DFT results

HSE06 + spin-orbit coupling run on SrCa2N2 [P-3m1], holes finished: maximum power factor per unit relaxation time (PF/τ) at 300 K = 19 ×10¹⁰ W/(m K² s), maximum power factor per unit relaxation time (PF/τ) at 600 K = 43 ×10¹⁰ W/(m K² s), maximum power factor per unit relaxation time (PF/τ) at 900 K = 54 ×10¹⁰ W/(m K² s)
DFT-HSE06 run on Cs4Mg3H10 [Cmce, no. 64], interstitial Cu (remark: further charges may be stable) finished: (3+/2+) CTL above the VBM = 0.80 eV, (3+/2+) CTL below the CBM = 3.47 eV, (2+/+) CTL above the VBM = 0.99 eV, (2+/+) CTL below the CBM = 3.28 eV, (+/0) CTL above the VBM = 3.17 eV, (+/0) CTL below the CBM = 1.10 eV
DFT-r2SCAN run on Ca4Ni2CuC5 [C2/m] finished: B_0 = 82 GPa
r2SCAN+rVV10 run on Sn3Te [P4/mmm, no. 123] finished: DOS at the Fermi level (SOC included) = 0.39 per eV per atom